DFT results

We ran r2SCAN+rVV10 on rock-salt SrTe (space group Fm-3m) and found that its unit cell volume is 296.2 Å³, its number of atoms in the cell is 8 and its volume per atom is 37.03 Å³.
When Cu4PdSn (space group C2) is calculated with DFT (PBEsol), the unit cell volume is 161.6 Å³, the number of atoms in the cell is 12 and the volume per atom is 13.46 Å³.
When CdSeO4 (cadmium selenate) (space group Pmn21) is calculated with MACE-MPA-0+D3(BJ) (machine-learned potential), the unit cell volume is 164.1 Å³, the number of atoms in the cell is 12 and the volume per atom is 13.68 Å³.
We ran HSE06 hybrid DFT on Rh4AgLi (space group Pmmm) and found that its unit cell volume (6 atoms) is 83.47 Å³.
When CaYIrAg (space group P4mm) is calculated with r2SCAN meta-GGA, the unit cell volume (Z = 1) is 88.60 Å³.
We ran DFT (PBEsol) on BaCdGa (space group P63/mmc) and found that its unit cell volume (6 atoms) is 174.1 Å³.
We ran r2SCAN meta-GGA on LaNi4Ga6 (space group P-6m2) and found that its unit cell volume is 165.0 Å³ and its number of atoms in the cell is 11.
We ran r2SCAN meta-GGA on ordered Ga0.6Al0.4As (space group R3m) and found that its unit cell volume (hexagonal axes) is 684.1 Å³ and its number of atoms in the cell is 30.
When B1 titanium(IV) carbide is calculated with BEEF-vdW, the unit cell volume is 81.36 Å³ and the number of atoms in the cell is 8.
When Sr2NiAuN (space group P4/mmm) is calculated with DFT-LDA, the unit cell volume is 97.58 Å³ and the number of atoms in the cell is 5.
We ran r2SCAN meta-GGA on alpha-Mg4B2S6O25 and found that its unit cell volume (Z = 1) is 418.5 Å³.
We ran DFT-LDA on Cr2NbTe6 (space group P-31m) (remark: not the ground state) and found that its unit cell volume (Z = 1) is 214.0 Å³.